r²SCAN run on spinel MgSc2Se4 (Fd-3m) finished: conventional cell volume (56 atoms) = 1393 Å³
r²SCAN+rVV10 run on Rb2PaF7 (No. 15) finished: conventional cell volume (40 atoms) = 645.6 Å³
PET-MAD-S 1.6+D3(BJ) (machine-learned potential) run on Li2V2Os2SnPb (No. 115) finished: unit cell volume = 119.8 Å³, number of atoms in the cell = 8
N12 run on ZrTiPd2Si2 (No. 115) finished: volume of the conventional unit cell = 103.1 Å³, number of formula units Z = 1